(101) calcium ferrite surface [Pnma, #62], terminated by O (out of FeO), with O, Fe (out of FeO) and Ca beneath / r²SCAN+U / filled surface states above valence top: 1.13 eV / empty surface states below conduction bottom: 0.22 eV / tensile surface stress averaged over directions: 1.0 N/m
(010) Ba2Ni2ClF7 surface [P21/m, #11], terminated by half a plane of F, with Ba2Ni2ClF beneath / r²SCAN+U / filled surface states above valence top: 0.30 eV / empty surface states below conduction bottom: 0.49 eV / tensile surface stress averaged over directions: 1.3 N/m
NaYTiO4 [Pbcm], (211) surface, ending in O (out of Na2O) over 2 Na (out of Na2O) and 2 O / r²SCAN / filled surface states above valence top: 0.22 eV / empty surface states below conduction bottom: 0.13 eV / tensile surface stress averaged over directions: 1.1 N/m
(11-1) Ca2(O2)F2 surface [C2/m, #12], F-terminated, with O beneath / r²SCAN / filled surface states above valence top: 0.32 eV / tensile surface stress averaged over directions: 1.7 N/m
(010) silver zinc phosphate surface [P21/c, #14], ZnO2-terminated, with O beneath / r²SCAN / filled surface states above valence top: 0.26 eV / tensile surface stress averaged over directions: -0.2 N/m
(01-12) PbNiF6 surface [R-3, #148], F-terminated, with 2 F beneath / r²SCAN+U / filled surface states above valence top: 0.25 eV / tensile surface stress averaged over directions: 0.1 N/m
NaYO2 [C2/c], (110) surface, ending in Na over O / r²SCAN / filled surface states above valence top: 0.21 eV / empty surface states below conduction bottom: 1.60 eV / tensile surface stress averaged over directions: -0.8 N/m
Bi3AlO6 [Cmc21], (110) surface, ending in O over Bi, O and Al / r²SCAN / filled surface states above valence top: 0.21 eV / tensile surface stress averaged over directions: 0.0 N/m
Ba4In6O13 [Iba2], (130) surface, ending in O over InO, O and Ba / r²SCAN / filled surface states above valence top: 0.26 eV / tensile surface stress averaged over directions: -0.4 N/m